manganese hexafluorozirconate (MnZrF6) [R-3, no. 148] by r²SCAN+U -> 50 K vibrational entropy 24.0 J/(mol K), 100 K vibrational entropy 74.4 J/(mol K), 200 K vibrational entropy 160.0 J/(mol K), 298 K vibrational entropy 224.0 J/(mol K), 600 K vibrational entropy 352.0 J/(mol K), 1000 K vibrational entropy 451.2 J/(mol K)
SrScAsH₂ [Cmcm, no. 63] by DFT (r2SCAN) -> 50 K vibrational entropy 9.0 J/(mol K), 100 K vibrational entropy 34.0 J/(mol K), 200 K vibrational entropy 76.0 J/(mol K), 298 K vibrational entropy 106.5 J/(mol K), 600 K vibrational entropy 174.5 J/(mol K), 1000 K vibrational entropy 232.5 J/(mol K)
KNdS₂ [R-3m, no. 166] by r²SCAN+rVV10 -> 50 K vibrational entropy 13.6 J/(mol K), 100 K vibrational entropy 45.2 J/(mol K), 200 K vibrational entropy 98.4 J/(mol K), 298 K vibrational entropy 134.8 J/(mol K), 600 K vibrational entropy 202.4 J/(mol K), 1000 K vibrational entropy 252.8 J/(mol K)
VCoGe [F-43m] by DFT (r2SCAN) -> 50 K vibrational entropy 2.7 J/(mol K), 100 K vibrational entropy 15.3 J/(mol K), 200 K vibrational entropy 47.1 J/(mol K), 298 K vibrational entropy 72.0 J/(mol K), 600 K vibrational entropy 121.2 J/(mol K), 1000 K vibrational entropy 158.7 J/(mol K)
strontium metaniobate (SrNb2O6) [C2/m, no. 12] by DFT (r2SCAN) -> 50 K vibrational entropy 13.5 J/(mol K), 100 K vibrational entropy 49.5 J/(mol K), 200 K vibrational entropy 124.2 J/(mol K), 298 K vibrational entropy 186.3 J/(mol K), 600 K vibrational entropy 319.5 J/(mol K), 1000 K vibrational entropy 428.4 J/(mol K) [experiment: SrNb2O6 (P21/c): standard entropy = 173.9 J/(mol K) (298.15 K, low-temperature heat capacity)]
K₂Mn₃S₄ [P2/c, no. 13] by DFT (r2SCAN) -> 50 K vibrational entropy 36.9 J/(mol K), 100 K vibrational entropy 107.1 J/(mol K), 200 K vibrational entropy 222.3 J/(mol K), 298 K vibrational entropy 302.4 J/(mol K), 600 K vibrational entropy 452.7 J/(mol K), 1000 K vibrational entropy 566.1 J/(mol K)
CrSnIrO₆ [P4₂nm, no. 102] by r²SCAN+U -> 50 K vibrational entropy 5.4 J/(mol K), 100 K vibrational entropy 27.9 J/(mol K), 200 K vibrational entropy 86.4 J/(mol K), 298 K vibrational entropy 143.1 J/(mol K), 600 K vibrational entropy 272.7 J/(mol K), 1000 K vibrational entropy 380.7 J/(mol K)
Fe₃(BO₃)F₃ [P6₃/m, no. 176] by r²SCAN+U -> 50 K vibrational entropy 11 J/(mol K), 100 K vibrational entropy 47 J/(mol K), 200 K vibrational entropy 130 J/(mol K), 298 K vibrational entropy 199 J/(mol K), 600 K vibrational entropy 346 J/(mol K), 1000 K vibrational entropy 465 J/(mol K)
Eu(SeO3)Cl [Pnma] by DFT (r2SCAN) -> 50 K vibrational entropy 23.4 J/(mol K), 100 K vibrational entropy 62.4 J/(mol K), 200 K vibrational entropy 124.8 J/(mol K), 298 K vibrational entropy 170.4 J/(mol K), 600 K vibrational entropy 263.4 J/(mol K), 1000 K vibrational entropy 337.2 J/(mol K)
Lu2W3O12 [Pbcn] by DFT (r2SCAN) -> 50 K vibrational entropy 66 J/(mol K), 100 K vibrational entropy 160 J/(mol K), 200 K vibrational entropy 318 J/(mol K), 298 K vibrational entropy 437 J/(mol K), 600 K vibrational entropy 685 J/(mol K), 1000 K vibrational entropy 889 J/(mol K)
ZnAlCrO₄ [Imma, no. 74] by r²SCAN+U -> 50 K vibrational entropy 2.8 J/(mol K), 100 K vibrational entropy 16.1 J/(mol K), 200 K vibrational entropy 56.7 J/(mol K), 298 K vibrational entropy 98.7 J/(mol K), 600 K vibrational entropy 198.1 J/(mol K), 1000 K vibrational entropy 282.1 J/(mol K)
YMnTeO₆ [C2/c, no. 15] by r²SCAN+U -> 50 K vibrational entropy 8.1 J/(mol K), 100 K vibrational entropy 36.0 J/(mol K), 200 K vibrational entropy 100.8 J/(mol K), 298 K vibrational entropy 160.2 J/(mol K), 600 K vibrational entropy 292.5 J/(mol K), 1000 K vibrational entropy 401.4 J/(mol K)
Cu₂HgO₄ [I4₁/amd, no. 141] by DFT (r2SCAN) -> 50 K vibrational entropy 26.6 J/(mol K), 100 K vibrational entropy 58.8 J/(mol K), 200 K vibrational entropy 116.9 J/(mol K), 298 K vibrational entropy 165.2 J/(mol K), 600 K vibrational entropy 270.2 J/(mol K), 1000 K vibrational entropy 354.9 J/(mol K)
Sr₂Zn₂O₂TeSe [P3m1, no. 156] by DFT (r2SCAN) -> 50 K vibrational entropy 33.6 J/(mol K), 100 K vibrational entropy 97.6 J/(mol K), 200 K vibrational entropy 197.6 J/(mol K), 298 K vibrational entropy 267.2 J/(mol K), 600 K vibrational entropy 400.0 J/(mol K), 1000 K vibrational entropy 500.0 J/(mol K)
Ba2Fe2Ti4O13 [C2/m] by r²SCAN+U -> 50 K vibrational entropy 27 J/(mol K), 100 K vibrational entropy 97 J/(mol K), 200 K vibrational entropy 265 J/(mol K), 298 K vibrational entropy 410 J/(mol K), 600 K vibrational entropy 727 J/(mol K), 1000 K vibrational entropy 981 J/(mol K)
MgCu4Sn [F-43m] by DFT (r2SCAN) -> 50 K vibrational entropy 21.6 J/(mol K), 100 K vibrational entropy 72.6 J/(mol K), 200 K vibrational entropy 154.8 J/(mol K), 298 K vibrational entropy 209.4 J/(mol K), 600 K vibrational entropy 311.4 J/(mol K), 1000 K vibrational entropy 387.0 J/(mol K)